Calculated properties

When a-Al2O3–SiO2–SrO (40.8 mol% Al2O3, 31 mol% SiO2, 28.2 mol% SrO) is calculated with r2SCAN+rVV10 (remark: a learned potential made the glass; this method failed its lab check; its conductivities tend to be low), the diffuson thermal conductivity (Allen-Feldman) at 300 K is 0.880 W/mK and the thermal diffusivity α at 300 K is 0.433 mm²/s.

We ran DFT-r2SCAN on WCo6Al5 (space group Cmmm) and found that its average QTAIM charge of W is 0.25 e, its average QTAIM charge of Co is -1.66 e and its average QTAIM charge of Al is 1.95 e.

We ran revPBE on Mg3Al2Si3O12 (space group Ia-3d) and found that its computed band gap is 4.9 eV. Experiment gives it a band gap of 8.7 eV (pyrope, 300 K, normal-incidence specular reflectance).

When intermetallic BaSrZnGa (space group No. 160) is calculated with r2SCAN+rVV10, the exfoliation energy is 37.3 meV/Å², the energy of exfoliation is 162 meV atom⁻¹, the monolayer DOS at E_F is 0.65 per eV per atom, the vacuum level difference between the two sides of the monolayer is 0.03 eV and the net moment μ_net of the free-standing layer is 0.64 μB per formula unit.

When a-ZnO-In2O3 (molar ratio 86.4:13.6) is calculated with r2SCAN+rVV10 (remark: a learned potential made the glass; this method failed its lab check; its conductivities tend to be low), the 100 K thermal conductivity by the Allen-Feldman (AF) method is 0.481 W/mK, the 150 K thermal conductivity by the Allen-Feldman (AF) method is 0.612 W/mK, the 200 K thermal conductivity by the Allen-Feldman (AF) method is 0.698 W/mK, the 250 K thermal conductivity by the Allen-Feldman (AF) method is 0.756 W/mK, the 400 K thermal conductivity by the Allen-Feldman (AF) method is 0.842 W/mK and the 500 K thermal conductivity by the Allen-Feldman (AF) method is 0.867 W/mK.

We ran r2SCAN+rVV10 on K7O2Cl3 (space group I4/mmm) and found that its energy above the convex hull is 36 meV atom⁻¹, its cohesive energy is 3.06 eV atom⁻¹ and its mass density is 2.07 g/cm³.

We ran N12-SX on the (100) surface of HgZn2SSe2 (space group I-4m2) (8.0 Å film) and found that its E_vac − E_CBM is 3.8 eV.

We ran DFT-r2SCAN on intermetallic PtCo3Ni (space group No. 160) (uniaxial [010] strain of +1.5%, laterally clamped) and found that its magnetization M is 1.3 Bohr magnetons per atom.